DFT results

Q: What does r²SCAN+DMFT at 600 K with no U on the anions, paramagnetic give for rutile-type OsO2 (double counting: following, kelvin: 600, wavelength: 633)?
A: The lowest plasmon energy ħω_p from DMFT (highest-conductivity or averaged polarization) is 2.50 eV.